We ran DFT-r2SCAN on Ru2ThGe2 [I4/mmm] and found that its bulk elastic modulus is 163 GPa.
We ran DFT-r2SCAN on ZnNi5Fe2 [I4/mmm] and found that its bulk elastic modulus is 189 GPa.
We ran DFT-r2SCAN on Ag3Ba4Te [Pm] and found that its bulk elastic modulus is 24 GPa.
When IrTi2N [R-3m] is calculated with DFT-PBEsol, the bulk elastic modulus is 258 GPa.
We ran DFT-r2SCAN on La2Sc2Ge2O [I4/mmm] and found that its bulk elastic modulus is 81 GPa.
When Ti3CAsN [P-3m1] is calculated with DFT-r2SCAN, the bulk elastic modulus is 210 GPa.
We ran DFT-r2SCAN on In3Pt2Y3 [P-62m] and found that its bulk elastic modulus is 88 GPa.
When Au5Co [Cmmm] is calculated with SevenNet-0 (machine-learned potential), the bulk elastic modulus is 142 GPa.
We ran DFT-r2SCAN on InPd2Zr2Sb [I-42d] and found that its bulk elastic modulus is 126 GPa.
We ran DFT-r2SCAN on Zr3Sc2N5 [I4/mmm] and found that its bulk elastic modulus is 245 GPa.
We ran DFT-r2SCAN on TaTi4Ge3 [I4/mcm] and found that its bulk elastic modulus is 151 GPa.
When Co3Ga2 [P4/mmm] is calculated with DFT-r2SCAN, the bulk elastic modulus is 182 GPa.
When VZr2Si2 [P4/mbm] is calculated with DFT-r2SCAN, the bulk elastic modulus is 145 GPa.
When SnWS4 [P-4m2] is calculated with PET-OMat-S (machine-learned potential), the bulk elastic modulus is 55 GPa.
We ran PET-OMat-S (machine-learned potential) on Pt2FeV [P4/mmm] and found that its bulk elastic modulus is 131 GPa.
In the lab, NaNO2 (Imm2) shows a bulk modulus of 21.9 GPa (single crystal, diamond-anvil single-crystal XRD). We ran DFT-r2SCAN on sodium nitrite [Imm2] and found that its bulk elastic modulus is 30 GPa.
When CrScMgS4 [Imma] is calculated with DFT-r2SCAN, the bulk elastic modulus is 80 GPa.
When Al5Pd2Ba [Immm] is calculated with DFT-r2SCAN, the bulk elastic modulus is 73 GPa.
We ran DFT-r2SCAN on Al5Ni2Y [Immm] and found that its bulk elastic modulus is 110 GPa.
When C15 YIr2 [Fd-3m] is calculated with DFT-r2SCAN, the bulk elastic modulus is 214 GPa.
We ran DFT-r2SCAN on La2MgZn3In4 [P-4m2] and found that its bulk elastic modulus is 63 GPa.
When ZnPtRhNi [I-4m2] is calculated with DFT-r2SCAN, the bulk elastic modulus is 213 GPa.
When Ti2TaPb3O9 [P-3m1] is calculated with MACE-MPA-0 (machine-learned potential), the bulk elastic modulus is 159 GPa.
When NbBrCl [P3m1] is calculated with HSE06+D3(BJ), the bulk elastic modulus is 54 GPa.